Computed values

derived from HSE06, and from the Bethe-Salpeter equation (on r2SCAN's bands, from G0W0's gap), with any spin-orbit correction run on HfGe₂O₆ (P-31m, no. 162), gap: G0W0 finished: photon energy of the first bright exciton, with its try's spin-orbit shift = 6.05 eV